According to DFT (r2SCAN), Pt5Ge in C2/m has a formation energy per atom of -0.11 eV per atom.
At the r²SCAN+U level, Ca24Co5ScO36 in P-3 shows a formation energy per atom of -2.75 eV per atom.
According to DFT (r2SCAN), Bi2SnO5 in Cmc21 has a formation energy per atom of -1.44 eV per atom.
At the DFT (r2SCAN) level, a random substitutional alloy of Sr2Cu0.25Pd0.75O3 in Immm shows a formation energy per atom of -2.29 eV per atom.
At the DFT (r2SCAN) level, Fe2Pd8Si in C2/m shows a formation energy per atom of -0.25 eV per atom.
At the DFT (r2SCAN) level, Ca8In2Si in Immm shows a formation energy per atom of -0.35 eV per atom.
At the r²SCAN+D4 level, Ba3Dy2P4S16 in Pbcn shows a formation energy per atom of -1.40 eV per atom.
According to r²SCAN+U, CeAm2TaO6 in P21/c has a formation energy per atom of -3.34 eV per atom.
According to MS-B86bl, Fe4Ni2InGa in P-4m2 (remark: doubtful: it includes the strain energy of another functional's geometry) has a formation energy per atom of -0.10 eV per atom.
At the DFT (PBEsol) level, Rh4PdGa5 in P4/mmm shows a formation energy per atom of -0.70 eV per atom.
According to r²SCAN+U, UV2O6 in P-31m has a formation energy per atom of -2.83 eV per atom.
According to DFT (r2SCAN), Ti8InBi2 in C2/m has a formation energy per atom of -0.17 eV per atom.
At the r²SCAN+U+rVV10 level, InCrF3 in P-1 shows a formation energy per atom of -2.28 eV per atom.
According to hybrid DFT (HSE06), Mg2V3O8 in C2/m has a formation energy per atom of -2.68 eV per atom.
At the LAK level, InAl3As3P in P3m1 shows a formation energy per atom of -0.54 eV per atom.
According to r²SCAN+rVV10, C6H11BrN2O in P-1 has a formation energy per atom of -0.31 eV per atom.
At the DFT (r2SCAN) level, Hf2Fe2Ir2TlGa in P-4m2 shows a formation energy per atom of -0.30 eV per atom.
At the DFT (r2SCAN) level, Ba2Zn6In in P-3m1 shows a formation energy per atom of -0.21 eV per atom.
According to r²SCAN+U, Mn7(PO4)6 in P-1 has a formation energy per atom of -2.37 eV per atom.
At the r²SCAN+rVV10 level, Rb2TiTeSe2 in C2/m shows a formation energy per atom of -1.33 eV per atom.
According to DFT (r2SCAN), Fe2PtO in C2 has a formation energy per atom of -0.51 eV per atom.
At the DFT (LDA) level, CsGaP2 in P-421m shows a formation energy per atom of -0.46 eV per atom.
According to DFT (r2SCAN), Sr2Ag2PBi in P3m1 (remark: doubtful: it includes the strain energy of another functional's geometry) has a formation energy per atom of -0.73 eV per atom.
According to r²SCAN+rVV10, Cs2AtBr7 in I4/mmm has a formation energy per atom of -0.90 eV per atom.